Calculations on Ga2Pd8Te (space group No. 12) with DFT (r2SCAN) yield a cell volume V of 347.6 Å³ and a number of atoms in the cell of 22.

With DFT (PBEsol), we obtain for Al5Cu3Pt2 (space group No. 123) a cell volume V of 135.7 Å³ and a number of atoms in the cell of 10.

With DFT (PBE), we obtain for Zn8S4Se3Te (space group No. 156) a cell volume V (16 atoms) of 360.7 Å³ and a volume per atom of 22.55 Å³.

With DFT (r2SCAN), we obtain for VTa2N3 (space group No. 46) a cell volume V of 255.9 Å³ and a number of formula units Z of 4.